Simulation summary

PtSi(101) on a ZrSe3(001) substrate by r2SCAN+rVV10 -> shortest distance across 2.42 Å, interface dipole 0.15 eV
Co2MnGa(110) on a Ge(110) substrate by r2SCAN+rVV10 -> shortest distance across 2.33 Å, interface dipole 0.227 eV
P63/mmc ZrNi3(10-10) on I4/mmm XeF2(101) by r2SCAN+rVV10 -> shortest distance across 1.92 Å, interface dipole -1.23 eV
MnPd(110) on a CuSbS2(001) substrate by r2SCAN+rVV10 -> shortest distance across 2.37 Å, interface dipole -0.41 eV
cubic C(100) on a BaSrTi2O6(110) [perovskite (100)] substrate by r2SCAN+rVV10 -> shortest distance across 1.41 Å
P63/mmc Ti2AlC(0001) on I4/mmm Bi2O2Te(103) by r2SCAN+rVV10 -> shortest distance across 1.93 Å
Si2N2O(100) on a hexagonal CuAlO2(11-20) substrate by r2SCAN+rVV10 -> shortest distance across 1.63 Å
HfIr3(110) on a tetragonal PbTiO3(100) substrate by r2SCAN+rVV10 -> shortest distance across 2.06 Å, interface dipole 0.42 eV
LaCu2(10-11) on a KLaTe2(0001) substrate by r2SCAN+rVV10 -> shortest distance across 2.90 Å, interface dipole 2.40 eV
Cu3Au(110) on an InGaSb2(100) [zincblende (110)] substrate by r2SCAN+rVV10 -> shortest distance across 2.48 Å, interface dipole 0.14 eV
Fddd TiSi2(010) on P-3m1 La2O2Se(0001), fit 3 by r2SCAN+rVV10 -> shortest distance across 1.79 Å, interface dipole 1.84 eV
Mg(0001) on a CoF2(101) substrate by r2SCAN+rVV10 -> shortest distance across 1.96 Å, interface dipole -0.52 eV
ZrGe2(010) on a Bi2S3(100) substrate by r2SCAN+rVV10 -> shortest distance across 2.54 Å
Pm-3m NbIr3(100) on P-43m Cu3VSe4(100) by r2SCAN+rVV10 -> shortest distance across 2.44 Å, interface dipole 0.276 eV
In(001) on a Ba3TiS5(001) substrate by r2SCAN+rVV10 -> shortest distance across 2.58 Å, interface dipole 1.01 eV
R32 Ni3S2(10-11) on Fd-3m MgAl2O4(100) by r2SCAN+rVV10 -> shortest distance across 1.90 Å
Ti2AlN(10-10) on a SrNiF6(11-20) substrate by r2SCAN+rVV10 -> shortest distance across 1.79 Å, interface dipole -3.42 eV
P42/mnm MoO2(100) on P3121 AlPO4(10-10) by r2SCAN+rVV10 -> shortest distance across 1.77 Å, interface dipole 0.124 eV
NbIr(110) on a FeSi(100) substrate by r2SCAN+rVV10 -> shortest distance across 2.27 Å, interface dipole 0.03 eV
P42/mnm RuO2(110) on P63/mmc BN(0001) by r2SCAN+rVV10 -> shortest distance across 1.65 Å, interface dipole -0.21 eV
Ta2N(11-2-1) on a La2O2Se(0001) substrate by r2SCAN+rVV10 -> shortest distance across 2.01 Å, interface dipole 2.20 eV
Pbam Ru5Si3(010) on P-4m2 Si3Ge(112) [diamond structure (110)] by r2SCAN+rVV10 -> shortest distance across 2.24 Å, interface dipole -0.314 eV
ScSi(001) on a Ca3BN3(110) substrate by r2SCAN+rVV10 -> shortest distance across 1.84 Å, interface dipole 2.26 eV
NiSi2(110) on a Bi2OS2(001) substrate by r2SCAN+rVV10 -> shortest distance across 2.18 Å